First-principles data

compound  space group  case  theory  remark  result
rhombohedral UYPb<sub>2</sub>S<sub>6</sub>  R3, rhombohedral  -  r2SCAN+rVV10  -  cell volume per atom 26.6 A^3/atom
cubic InAuAgY  F-43m, cubic  -  r2SCAN  -  formation energy from the elements -0.60 eV atom⁻¹
monoclinic FeRbTe<sub>2</sub>  C2/c, monoclinic  -  r2SCAN+rVV10 shifted to the HSE06 gap  -  calculated absorption threshold measured from the band-gap energy 0.17 eV; absorption threshold for vertical transitions at α = 10 μm⁻¹ 1.81 eV; 589 nm absorption coefficient due to k-conserving transitions 36 per μm; maximum theoretical PV efficiency for a 0.5-micrometer-thick absorber (direct absorption only) 26.9 %
tetragonal Cu<sub>4</sub>BaSe<sub>4</sub>  I4/m, tetragonal  -  r2SCAN  -  unsigned quadrupole coupling constant (QCC) of Cu 11.3 MHz; frequency of the uppermost Cu NQR line 5.71 MHz; principal EFG component V<sub>zz</sub> at the Se site -13.3 ×10²¹ V/m²; asymmetry parameter η of the Se EFG tensor 0.76
orthorhombic AlAuSc  Pnma, orthorhombic  -  r2SCAN  -  elastic stiffness constant C<sub>44</sub> 75.3 GPa; elastic stiffness constant C<sub>55</sub> 43.2 GPa; elastic stiffness constant C<sub>66</sub> 45.4 GPa
tetragonal ScBiO<sub>2</sub>S  P4mm, tetragonal  -  PBEsol  -  lowest q = 0 optical phonon frequency ν<sub>opt</sub> (minus sign if imaginary) 65.78 cm-1; mean clamped-ion dielectric constant 7.362; mean long-wavelength refractive index 2.713; birefringence Δn (n<sub>e</sub> − n<sub>o</sub>) -0.400
Pnma Cr3C2(001) on Fm-3m CeO2(110)  -  -  r2SCAN+rVV10  -  shortest interfacial contact distance 1.89 Å; interface dipole (ID) 1.45 eV
TaMo7  P4/mmm  -  r2SCAN  -  cell volume per atom 16.0 A^3/atom
orthorhombic AuGe<sub>3</sub>Te<sub>4</sub>  Imm2, orthorhombic  -  r2SCAN+rVV10  -  centre of gravity of the occupied Te 5s states with respect to the Fermi energy -11.66 eV; electron occupation of the 5p subshell per tellurium atom 4.1; centre of gravity of the occupied Te 5p states with respect to the Fermi energy -3.39 eV
Co(0001) deposited on Ta<sub>3</sub>N<sub>5</sub>(011)  -  -  r2SCAN+rVV10  -  metal–substrate distance 1.11 Å
CdZn4S5  P3m1  Cd on Zn's site, site 1b at 1/3 2/3 0.1, in the growth that favours it most  r2SCAN with HSE06 band edges  -  defect formation energy at the valence band maximum (q = 0) 0.06 eV
hexagonal Os<sub>3</sub>Mo  P6<sub>3</sub>/mmc, hexagonal  -  r2SCAN  -  Im ε<sub>inter</sub> at ħω = 0.5 eV 84; Im ε<sub>inter</sub> at ħω = 0.75 eV 50; Im ε<sub>inter</sub> at ħω = 1 eV 41; Im ε<sub>inter</sub> at ħω = 1.25 eV 32; Im ε<sub>inter</sub> at ħω = 1.5 eV 22; Im ε<sub>inter</sub> at ħω = 2 eV 20
tetragonal Pd<sub>3</sub>YSi  P4mm, tetragonal  -  r2SCAN  metallic, and in good metals electrons carry most of the heat  K/G 2.82; longitudinal wave velocity 4.96 km s⁻¹; transverse elastic wave velocity v<sub>t</sub> 2.43 km s⁻¹; Debye sound velocity v<sub>D</sub> 2.73 km s⁻¹; Debye temperature 313 K; κ<sub>L</sub>,min 0.81 W/m-K
monoclinic Sn<sub>3</sub>TaS<sub>5</sub>Se<sub>3</sub>  Pm, monoclinic  -  LDA  doubtful: it includes the strain energy of another functional's geometry  formation energy from the elements -0.56 eV atom⁻¹
monoclinic Cu<sub>3</sub>YSi<sub>2</sub>  C2/m, monoclinic  -  r2SCAN  -  principal EFG component V<sub>zz</sub> at the Y site 0.54 ×10²¹ V/m²; asymmetry parameter η of the Y EFG tensor 0.13
trigonal Ca(SCN)<sub>2</sub>·4H<sub>2</sub>O  P3<sub>2</sub>21, trigonal  -  r2SCAN and r2SCAN+rVV10  -  ordinary refractive index 1.638; refractive index n<sub>c</sub> (E ∥ c) 1.633
monoclinic Pb<sub>2</sub>SiGe<sub>2</sub>  Cm, monoclinic  uniaxial strain ∥ [100]: +2%  MVS  doubtful: the k-mesh, or the interpolation on it, may be too coarse  density of states within about 0.2 eV of the Fermi energy 0.138 states/eV per atom
monoclinic ordered RuAl<sub>2.25</sub>In<sub>0.75</sub>  P2/m, monoclinic  -  optB88-vdW  doubtful: it includes the strain energy of another functional's geometry  formation energy from the elements -0.38 eV atom⁻¹
melilite CoSr<sub>2</sub>Ge<sub>2</sub>O<sub>7</sub>  -  -  r2SCAN  -  shear modulus of elasticity 34 GPa; E-modulus 89 GPa
rhombohedral Al<sub>2</sub>InB<sub>2</sub>As<sub>5</sub>  R3m, rhombohedral  +2.25% [11-20]/[0001] shear strain  HSE06  -  calculated E<sub>gap</sub> 0.15 eV
monoclinic Ti<sub>2</sub>Sc<sub>4</sub>C<sub>3</sub>S<sub>3</sub>  C2/c, monoclinic  -  r2SCAN  -  3d-projected local density of states at the Fermi level per eV per scandium atom 0.44; 3d-projected local density of states at the Fermi level per eV per titanium atom 0.85; 2p-projected local density of states at the Fermi level per eV per carbon atom 0.064; 3p-projected local density of states at the Fermi level per eV per sulfur atom 0.047
monoclinic potassium fluoroselenite  P2<sub>1</sub>/m, monoclinic  CB electrons  r2SCAN+SOC  -  max. power factor/τ (T = 300 K) 22 ×10¹⁰ W/(m K² s); max. power factor/τ (T = 600 K) 54 ×10¹⁰ W/(m K² s); max. power factor/τ (T = 900 K) 73 ×10¹⁰ W/(m K² s)
CuAu-ordered Ga<sub>0.5</sub>Al<sub>0.5</sub>As  -  -  r2SCAN+rVV10  -  lattice contribution to the thermal conductivity at 300 K, maximized over direction (Boltzmann equation, r2SCAN functional) 46.81 W/m-K
trigonal Mg<sub>2</sub>PbRb<sub>3</sub>Cl<sub>9</sub>  P-3m1, trigonal  -  r2SCAN+rVV10  -  average Bader volume per Rb atom 29.6 Å^3; average Bader volume per Pb atom 22.1 Å^3; average Bader volume per Mg atom 5.5 Å^3; average Bader volume per Cl atom 32.7 Å^3
monoclinic Ga<sub>2</sub>Cd<sub>3</sub>GeO<sub>8</sub>  Cm, monoclinic  neutral Ga antisite on the Cd site (GaCd) (site 1 of 3), relative to the pure elements, supercell of 28 atoms  r2SCAN+rVV10  -  formation energy E<sub>f</sub> -1.70 eV
rhombohedral AgBa<sub>2</sub>P  R-3m, rhombohedral  300 K  r2SCAN+rVV10  -  ω at 50% κ<sub>ph</sub> accumulation 35 cm-1; ω at 90% κ<sub>ph</sub> accumulation 82 cm-1
orthorhombic samarium tritelluride  Cmcm, orthorhombic  -  r2SCAN+rVV10  4f levels left out  calculated E<sub>gap</sub> 0.00 eV
CoMoSe4  P2/c  -  PET-OMat-S (machine-learned potential)  -  formation energy from the elements -0.28 eV atom⁻¹
(1 1 0) tetragonal Mo<sub>3</sub>WTa<sub>2</sub>N<sub>4</sub> surface  P4mm, tetragonal  film 8.5 angstroms in thickness  BEEF-vdW  doubtful: it includes the strain energy of another functional's geometry  surface formation energy 2.08 J m⁻²
monoclinic NbZrSe<sub>4</sub>  P2/m, monoclinic  -  r2SCAN+rVV10  -  average voltage vs. Li down to 0.05 V 1.16 V; specific capacity Q for Li at potentials ≥ 0.05 V 429 mAh/g; ΔV/V<sub>0</sub> after Li uptake to a lower cutoff of 0.05 V 79 %
SmIrIn  P63mc  -  r2SCAN  -  compression modulus 96 GPa
FrCeZnTe3  Cmcm  -  r2SCAN+rVV10  -  average Bader volume per Fr atom 44.5 Å^3; average Bader volume per Ce atom 22.3 Å^3; average Bader volume per Zn atom 17.1 Å^3; average Bader volume per Te atom 48.9 Å^3